Calculated properties

Ag2MgGeS4 in I-4 was studied in DFT (r2SCAN), where its unit cell volume equals 357.6 Å³ and its number of formula units Z equals 2.